Calculated properties

1. hexagonal SnPdNd (space group P-62m, no. 189): r²SCAN (remark: 4f levels left out) E_above_hull 0.0 meV atom⁻¹, electronic density of states at the Fermi level N(EF) 0.32 per eV per atom, unrenormalized Sommerfeld coefficient γ0 2.25 mJ/(mol K²), mass per unit volume 8.87 g/cm³, E_form (SOC) -0.962 eV/atom
2. monoclinic BiTeSe4 (space group P2/m, no. 10): r2SCAN+rVV10 E_above_hull 96 meV atom⁻¹, E_coh 2.74 eV/atom, electronic density of states at the Fermi level N(EF) 0.50 per eV per atom, unrenormalized Sommerfeld coefficient γ0 7.08 mJ/(mol K²), mass per unit volume 6.53 g/cm³, E_form (SOC) -0.045 eV/atom
3. Cr2Fe21B6 (space group Fm-3m): r²SCAN E_above_hull 39 meV atom⁻¹, E_coh 5.02 eV/atom, electronic density of states at the Fermi level N(EF) 0.55 per eV per atom, unrenormalized Sommerfeld coefficient γ0 37.4 mJ/(mol K²), mass per unit volume 7.34 g/cm³
4. hexagonal AlGaTa4C2 (space group P-6m2, no. 187): r²SCAN E_above_hull 4 meV atom⁻¹, E_coh 7.27 eV/atom, electronic density of states at the Fermi level N(EF) 0.34 per eV per atom, unrenormalized Sommerfeld coefficient γ0 6.32 mJ/(mol K²), mass per unit volume 12.34 g/cm³, E_form (SOC) -0.586 eV/atom